Calculated properties

r²SCAN run on Ba₂Eu₃Si₇ [P6̄2m] finished: absolute value of the nuclear quadrupole coupling constant of europium = 69.8 MHz, highest-frequency Eu NQR line = 20.8 MHz